DFT results

| Formula | Space group | Functional | Remark | Top optical phonon [cm⁻¹] |
|---|---|---|---|---|
| CdZnTe2 | Cm | r2SCAN+rVV10 | without LO-TO splitting | 178 |
| NaIn3Sb2Te2 | P-4m2 | r2SCAN | without LO-TO splitting | 189 |